First-principles data

KBe2P3O10 (#15) by r2SCAN shifted to the HSE06 gap → long-wavelength refractive index 1.53, electronic dielectric constant 2.33, refractive index n (λ = 589 nm) 1.53, zero-frequency electronic birefringence Δn(0) 0.007, birefringence value (Δn) at λ = 589 nm 0.007, V-number 92
ZnRe2O8 (P-3m1) by r2SCAN+rVV10 shifted to the HSE06 gap → long-wavelength refractive index 1.94, electronic dielectric constant 3.75, refractive index n (λ = 589 nm) 1.98, zero-frequency electronic birefringence Δn(0) 0.009, birefringence value (Δn) at λ = 589 nm 0.009, V-number 29